First-principles data

Au₂Nb₃ (No. 139), at 3 GPa; PET-OMat-S (machine-learned potential); softest optical mode frequency at q = 0 (negative if unstable) 77.96 cm⁻¹
Sn3InO (Pm-3m), +1% biaxial strain in the (001) plane; SevenNet-l3i5 (machine-learned potential); softest optical mode frequency at q = 0 (negative if unstable) -266.4 cm⁻¹
Lu₂ScInN₄ (No. 123); PET-MAD-S 1.6 (machine-learned potential); softest optical mode frequency at q = 0 (negative if unstable) 123.0 cm⁻¹
Pd₇Cd (No. 225), +2.4% uniaxial strain along [110]; HSE; softest optical mode frequency at q = 0 (negative if unstable) 80.89 cm⁻¹
HfZr₄VN₆ (No. 156); GGA-PBEsol (remark: not the ground state; doubtful); softest optical mode frequency at q = 0 (negative if unstable) 87.45 cm⁻¹
L12 Ni3Pd (Pm-3m); MACE-MPA-0 (machine-learned potential); softest optical mode frequency at q = 0 (negative if unstable) 149.7 cm⁻¹
Pb₃Sn₂Se₄Te (No. 160), +2.25% shear strain between [0001] and [1-100]; GGA-PBEsol; softest optical mode frequency at q = 0 (negative if unstable) 24.59 cm⁻¹
BaPtSn₂Si (No. 107); PET-OMat-S (machine-learned potential); softest optical mode frequency at q = 0 (negative if unstable) 80.07 cm⁻¹
chalcopyrite CuInSe₂; PET-OMat-S (machine-learned potential); softest optical mode frequency at q = 0 (negative if unstable) 54.15 cm⁻¹
NiGaF₆ (No. 148); GGA-PBEsol (remark: doubtful); softest optical mode frequency at q = 0 (negative if unstable) -94.63 cm⁻¹
cubic Cu₃N, +0.75% biaxial strain in the (001) plane; PBEsol+U; softest optical mode frequency at q = 0 (negative if unstable) 94.87 cm⁻¹
ZnHg₄Se₂Te₃ (No. 119), on the lattice of CdHg4Se2Te3; PET-MAD-S 1.6 (machine-learned potential); softest optical mode frequency at q = 0 (negative if unstable) 22.41 cm⁻¹
PO2 (Im-3); r²SCAN+D3(BJ); softest optical mode frequency at q = 0 (negative if unstable) 66.72 cm⁻¹
NiSi (No. 59), +3.38% shear strain between [001] and [010]; HSE; softest optical mode frequency at q = 0 (negative if unstable) 188.1 cm⁻¹
Ti6Pb2O (P-3m1); PET-MAD-S 1.6 (machine-learned potential); softest optical mode frequency at q = 0 (negative if unstable) 74.63 cm⁻¹
ceria (CeO2) (Fm-3m), +1.5% biaxial strain in the (111) plane, other dimensions held; PET-OMat-S+D3(BJ) (machine-learned potential); softest optical mode frequency at q = 0 (negative if unstable) 249.5 cm⁻¹
V2ZrCo3 (P4/mmm); r²SCAN (remark: doubtful); softest optical mode frequency at q = 0 (negative if unstable) 110.6 cm⁻¹
ZrTiLiIn (No. 99); MACE-MPA-0 (machine-learned potential); softest optical mode frequency at q = 0 (negative if unstable) 111.8 cm⁻¹
Rb2PdF5 (P4/mmm), -1.2% biaxial strain in the (100) plane; GGA-PBEsol; softest optical mode frequency at q = 0 (negative if unstable) 53.15 cm⁻¹
KNaZn₂P₂ (No. 164); GGA-PBEsol; softest optical mode frequency at q = 0 (negative if unstable) 62.51 cm⁻¹
Rb₂ZnSiTe₄ (No. 121); HSE; softest optical mode frequency at q = 0 (negative if unstable) 41.87 cm⁻¹
L21 MnPd₂In, +0.75% biaxial strain in the (001) plane; MACE-MPA-0 (machine-learned potential); softest optical mode frequency at q = 0 (negative if unstable) 110.6 cm⁻¹
SrCaPt2Ga (Imm2), -1% biaxial strain in the (010) plane; SevenNet-0 (machine-learned potential); softest optical mode frequency at q = 0 (negative if unstable) 56.97 cm⁻¹
BAlAs₂ (No. 25); HSE; softest optical mode frequency at q = 0 (negative if unstable) 75.35 cm⁻¹
Ca₂Ag₂SeTeF₂ (No. 99), on the lattice of Sr2Ag2SeTeF2; HSE; softest optical mode frequency at q = 0 (negative if unstable) 35.67 cm⁻¹
Mg3AsCl3 (Pm-3m); PET-OMAD-S (machine-learned potential); softest optical mode frequency at q = 0 (negative if unstable) 84.92 cm⁻¹
RhAg₄ (No. 87); GGA-PBEsol; softest optical mode frequency at q = 0 (negative if unstable) 115.0 cm⁻¹
TaAlIr₃ (No. 63); GGA-PBEsol; softest optical mode frequency at q = 0 (negative if unstable) 54.79 cm⁻¹
ZrTiZn (No. 107); HSE; softest optical mode frequency at q = 0 (negative if unstable) 164.7 cm⁻¹
Ba₂CuNiGe₆ (No. 38), at 8 GPa; GGA-PBEsol; softest optical mode frequency at q = 0 (negative if unstable) 87.89 cm⁻¹
CsBe4P3 (P4/mmm), at 4 GPa; GGA-PBEsol; softest optical mode frequency at q = 0 (negative if unstable) 89.53 cm⁻¹
Bi₂Se₂IBr (No. 6), +2.4% uniaxial strain along [001], other dimensions held; HSE06+D3; softest optical mode frequency at q = 0 (negative if unstable) 37.91 cm⁻¹